Crystal & Symmetry & Method & Result \\
\hline
K2Cd(TeO3)2 & R-3m & r2SCAN & conduction-band density-of-states effective mass 7.6 m₀; effective DOS N_c (T = 300 K) 5.2e+20 per cm³; gap to the next-higher conduction band 0.50 eV; hole effective mass m_h* 9.3 m₀; density of states effective mass of holes 17 m₀; valence-band effective DOS at 300 K 1.8e+21 per cm³ \\
Cs2RbGaF6 & Fm-3m & r2SCAN & conduction-band density-of-states effective mass 0.46 m₀; effective DOS N_c (T = 300 K) 7.8e+18 per cm³; gap to the next-higher conduction band 1.42 eV; hole effective mass m_h* 27 m₀; density of states effective mass of holes 44 m₀; valence-band effective DOS at 300 K 7.4e+21 per cm³ \\
C10H18O4S2 & P21/c & r2SCAN+rVV10 & conduction-band density-of-states effective mass 9.0 m₀; effective DOS N_c (T = 300 K) 6.8e+20 per cm³; gap to the next-higher conduction band 0.00 eV; hole effective mass m_h* 6.3 m₀; density of states effective mass of holes 10 m₀; valence-band effective DOS at 300 K 8.1e+20 per cm³ \\
K2Cu(SO4)2·6H2O & P21/c & r2SCAN & conduction-band density-of-states effective mass 14 m₀; effective DOS N_c (T = 300 K) 1.3e+21 per cm³; separation between the lowest conduction band and the next one of the same spin 0.00 eV; energy of the opposite-spin conduction band minimum above the CBM 3.09 eV; hole effective mass m_h* 48 m₀; density of states effective mass of holes 12 m₀ \\